melt-quenched amorphous Si₀.₈Ta₀.₂O₁.₈N₀.₂ by a learned potential → volumetric mass density 3.312 g/cm³, atomic number density 66.305 atoms/nm³, average coordination number of the cations 4.190